DFT results

LaHBrCl (R3m); r2SCAN+rVV10; cell volume V (hexagonal axes, Z = 3): 287.9 Å³
Mg2Cd6S5Se3 (P3m1, No. 156); GGA-PBEsol; conventional cell volume: 407.7 Å³; number of formula units Z: 1
potassium copper titanium selenide K2Cu2TiSe4 (P4_2/mcm, No. 132); r²SCAN; cell volume V: 441.7 Å³; number of formula units Z: 2; volume per atom: 24.54 Å³
TiNi3Li2 (P4/mmm); r²SCAN; unit-cell volume (Z = 1): 70.41 Å³
Al2NP (P3m1, No. 156); LDA; cell volume (Z = 3): 176.6 Å³; volume per atom: 14.72 Å³
ordered ScSe0.5Te0.5 (R-3m, No. 166); LDA; unit cell volume (hexagonal axes, 12 atoms): 256.8 Å³
Bi2O2Se (I4/mmm); GGA-PBEsol; cell volume: 182.3 Å³; number of formula units Z: 2; volume per atom: 18.23 Å³
Rb2Mg2PBi (P4mm); r²SCAN; unit-cell volume (Z = 1): 186.9 Å³
Zn3(BO3)2 (R3c, No. 161); r²SCAN; unit-cell volume (hexagonal axes, Z = 6): 690.4 Å³; volume per atom: 10.46 Å³
SrHfO3 (R-3c); HSE; unit cell volume (hexagonal axes): 407.1 Å³; number of formula units Z: 6; volume per atom: 13.57 Å³
indium aluminum phosphide InAlP2 (P3m1, No. 156); GFN1-xTB (tight binding); volume of the unit cell: 95.25 Å³; number of formula units Z: 1
BiCdWO4(AsO4) (I-4); HSE; volume of the unit cell: 300.7 Å³; number of atoms in the cell: 24
platinum silicide Pt2Si3 (P6_3/mmc, No. 194); PET-OMat-S (machine-learned potential); volume of the unit cell (10 atoms): 163.0 Å³
silver aluminum sulfide AgAlS2 (R-3m, No. 166); MACE-MPA-0 (machine-learned potential); unit cell volume (hexagonal axes): 241.6 Å³; number of atoms in the cell: 12; volume per atom: 20.13 Å³
Ho3Ir (Pnma); r²SCAN; volume of the unit cell: 417.9 Å³; number of atoms in the cell: 16
1T-NbS2 (P-3m1, No. 164); r2SCAN+rVV10; volume of the unit cell (3 atoms): 58.35 Å³; volume per atom: 19.45 Å³
Pd3NiSb8 (R-3); GGA-PBEsol; unit-cell volume (hexagonal axes): 787.4 Å³; number of atoms in the cell: 36
La2Pd2Ge (P4/mbm); GGA-PBEsol; unit cell volume (Z = 2): 225.6 Å³
copper silver vanadium oxide CuAgV2O6 (R3, No. 146); LDA; cell volume (hexagonal axes, 30 atoms): 308.8 Å³
Rh3NiAl4 intermetallic (P4/mmm, No. 123); MACE-MPA-0 (machine-learned potential); unit cell volume: 105.4 Å³; number of atoms in the cell: 8
Zr2CdZn6 (P6/mmm); GGA-PBEsol; cell volume V: 148.9 Å³; number of atoms in the cell: 9
ZnSiN2 (P-6m2); PW91; conventional cell volume: 47.66 Å³; number of atoms in the cell: 4
MgScRuIrZn2 (P1, No. 1); r²SCAN; cell volume (Z = 2): 183.1 Å³; volume per atom: 15.26 Å³
MoWO4 (P-421m); GGA-PBEsol; volume of the conventional unit cell (12 atoms): 131.8 Å³